We ran r2SCAN+rVV10 on Sb(0001)/TaN-terminated Ta2N(11−21) and found that its ideal work of separation (W_sep) is 1.56 J m-2, its contact angle (CA) is 0 ° and its interfacial separation is 2.24 Å. We ran r2SCAN+rVV10 on a TaC(100)/Ca4Bi2O(001) stack (remark: this method failed a lab check: work of separation) and found that its separation work is 0.91 J m-2. We ran r2SCAN+rVV10 on Pmmn TaNi3(001) on Fm-3m Ni(111) and found that its separation work is 4.72 J m-2, its shortest distance across the interface is 2.36 Å and its work function of TaNi3 minus that of Ni is 0.02 eV. When a 1T'-MoTe2(001)/GaAs(110) stack is calculated with r2SCAN+rVV10 (remark: this method failed a lab check: work of separation), the separation work is 0.23 J m-2.